First-principles data

As1 S1 Th1 [P4/nmm, #129] was studied in r2SCAN+rVV10, where its magnetic moment equals 0.00 μB per formula unit. Within WC, Mn2GaAl [Pmmm] (remark: other calculations of this phase find no net moment) is found to have a magnetic moment of 4.77 μB per formula unit. Within DFT-r2SCAN, C3 Ta4 [Pm-3m, #221] is found to have a magnetic moment of 0.00 μB per formula unit. K1 Na1 O8 Ru2 [C2/m, #12] was studied in DFT-r2SCAN, where its magnetic moment equals 0.00 μB per formula unit. Cl8 In1 Pu1 Tl2 [P2/m, #10] was studied in r2SCAN+rVV10, where its magnetic moment equals 5.00 μB per formula unit. Within r2SCAN+U, Ir8 La16 Ni7 O48 Pb1 [P-1, #2] (remark: the magnetic order is undecided) is found to have a magnetic moment of 4.0 μB per formula unit. C1 Nb2 S2 [P-3m1, #164] was studied in DFT-PBE, where its magnetic moment equals 0.00 μB per formula unit. Within DFT-r2SCAN, Mn1 S5 Sr3 [P6_3/m, #176] is found to have a magnetic moment of 0.00 μB per formula unit. Within DFT-r2SCAN, TiTa2AgZnSn2Ge [P4] (remark: the magnetic order is undecided) is found to have a magnetic moment of 0.04 μB per formula unit. Within DFT-r2SCAN, C2 Th1 [I4/mmm, #139] is found to have a magnetic moment of 0.00 μB per formula unit. In1 Ti3 [Pm-3n, #223] was studied in DFT-r2SCAN, where its magnetic moment equals 0.00 μB per formula unit. Within DFT-r2SCAN, Ca3 O8 Sr1 V2 [Amm2, #38] (remark: another spin order may be lower) is found to have a magnetic moment of 1.99 μB per formula unit. Y2Fe6Ge3 [P-62m] was studied in DFT-r2SCAN, where its magnetic moment equals 0.00 μB per formula unit. Within DFT-PBEsol, C4 Hf3 N2 Ta1 Zr2 [Pmma, #51] is found to have a magnetic moment of 0.00 μB per formula unit. S2 Se1 Zn3 [Cc, #9] was studied in DFT-r2SCAN, where its magnetic moment equals 0.00 μB per formula unit. Within PBE+D3, almandine garnet Fe3Al2Si3O12 (remark: D3 may have made this false) is found to have a magnetic moment of 4.0 μB per formula unit. Within DFT-r2SCAN, Hf1 K1 La1 O6 Ru1 [F-43m, #216] (remark: another spin order may be lower) is found to have a magnetic moment of 2.0 μB per formula unit. Within r2SCAN+rVV10, Cs2 O2 Pb1 [P-1, #2] is found to have a magnetic moment of 0.00 μB per formula unit. Within r2SCAN+rVV10, Bi3 O12 Sb1 W2 [P1, #1] is found to have a magnetic moment of 0.00 μB per formula unit. Cr2 Pd5 Pt1 [I4/mmm, #139] was studied in DFT (LDA) (remark: not the ground state), where its magnetic moment equals 4.89 μB per formula unit. Within r2SCAN0, cubic pyrochlore Cd2Re2O7 is found to have a magnetic moment of 4.00 μB per formula unit. Co2 Fe1 Ga1 [Fm-3m, #225] was studied in DFT-HSE06, where its magnetic moment equals 6.24 μB per formula unit. Within DFT-r2SCAN, Na2CuF4 [P21/c] is found to have a magnetic moment of 1.00 μB per formula unit. Within r2SCAN+rVV10, Bi1 S2 [Cmc2_1, #36] is found to have a magnetic moment of 0.00 μB per formula unit. Within PBEsol+SOC, Co5 Mg1 [P-62m, #189] (remark: another spin order may be lower) is found to have a magnetic moment of 7.22 μB per formula unit. Co1 Ge2 Mn1 Mo2 [P3m1, #156] was studied in DFT (LDA) (remark: another spin order may be lower), where its magnetic moment equals 2.85 μB per formula unit. SrTa2Si4O14 [Cmm2] was studied in DFT-r2SCAN, where its magnetic moment equals 0.00 μB per formula unit. Within r2SCAN+U+rVV10, KCr(C2O4)2·2H2O [C2/m] (remark: the magnetic order is undecided) is found to have a magnetic moment of 0.00 μB per formula unit. Within DFT-r2SCAN, Al1 Ce1 Ni1 [P-62m, #189] is found to have a magnetic moment of 0.00 μB per formula unit. GdAg2 [I4/mmm] was studied in vdW-DF2 (remark: in its own antiferromagnetic order), where its magnetic moment equals 0.00 μB per formula unit. Within PBE+U, Cs2Tl2MnO4 [P21/m] (remark: another spin order may be lower) is found to have a magnetic moment of 3.00 μB per formula unit. Within DFT-r2SCAN, Ba1 F6 Sc1 [R-3m, #166] is found to have a magnetic moment of 1.00 μB per formula unit.